{"formula": "Pt8Si2B", "sg": "C2/m", "xc": "r2SCAN meta-GGA", "shear modulus [GPa]": 49.7, "Young's modulus [GPa]": 139, "Poisson ratio": 0.40, "density [g/cm³]": 16.2, "hydrostatic bulk modulus [GPa]": 227, "universal anisotropy index": 8.6}
{"formula": "tetragonal Ti₃Se₂ (titanium selenide)", "sg": "I4/mmm", "xc": "r²SCAN+rVV10", "electrons per atom (filled shells, Ti 3d)": 2.9, "band centre from the Fermi level (filled shells, Ti 3d) [eV]": -1.62, "electrons per atom (filled shells, Se 4p)": 4.6, "band centre from the Fermi level (filled shells, Se 4p) [eV]": -4.28}
{"formula": "rhombohedral Sc₃Hf₄TiN₈ (scandium hafnium titanium nitride)", "sg": "R3̄m", "xc": "r2SCAN meta-GGA", "electrons per atom (filled shells, N 2p)": 4.2, "band centre from the Fermi level (filled shells, N 2p) [eV]": -5.17}
{"formula": "K(110)/B-terminated CuAl2-structured Ta₂B(001) interface", "xc": "r²SCAN+rVV10", "work of separation [J/m²]": 1.31, "work of adhesion (at most twice the metal's surface energy) [J/m²]": 0.26, "contact angle [degrees]": 0, "spacing [Å]": 2.49}
{"formula": "rhombohedral AgSn₂Sb (silver tin antimonide)", "sg": "R3̄m", "xc": "r²SCAN+rVV10", "absorption of a small sphere in water (400 to 700 nm) [μm²/μm³]": 6.7, "absorption of a small sphere in water (700 to 1350 nm) [μm²/μm³]": 1.9}
{"formula": "trigonal Mg₂Ga₂S₅ (magnesium gallium sulfide)", "sg": "P3̄m1", "xc": "HSE06 hybrid DFT", "calculated least direct gap [eV]": 2.37}
{"formula": "tetragonal Zr₆Ti₄ZnAg intermetallic", "sg": "I4/mmm", "xc": "optB86b-vdW", "density of states within about 0.4 eV of the Fermi level [states/eV per atom]": 1.213}
{"formula": "rhombohedral YbHgO₂ (ytterbium mercury oxide)", "sg": "R3̄m", "xc": "r2SCAN meta-GGA", "volume [Å³/atom]": 16.9}